Calculated properties

1. orthorhombic Ge2As2O (space group No. 36): PBE+D3 unit cell volume (20 atoms) 432.1 Å³
2. rhombohedral Ti2CuAl3 (space group No. 166): r²SCAN+D3(BJ) unit cell volume (hexagonal axes, 18 atoms) 267.0 Å³
3. hexagonal CsPbSb (space group No. 186): r²SCAN+rVV10 unit cell volume 252.0 Å³, number of atoms in the cell 6
4. monoclinic Ba2LuScAu2Te6 (space group No. 12): PET-OMat-S (machine-learned potential) unit cell volume (24 atoms) 759.5 Å³
5. AuBaAs (space group P-6m2): SevenNet-0 (machine-learned potential) unit cell volume (Z = 1) 85.28 Å³, volume per atom 28.43 Å³
6. tetragonal TiPd7 (space group No. 139): PET-OMAD-S (machine-learned potential) unit cell volume 232.1 Å³, number of atoms in the cell 16, volume per atom 14.51 Å³
7. tetragonal GaAlSb2 (space group No. 115): r²SCAN unit cell volume 116.6 Å³, number of atoms in the cell 4
8. tetragonal Rb2MgBr4 (space group No. 139): r²SCAN+rVV10 unit cell volume (14 atoms) 467.5 Å³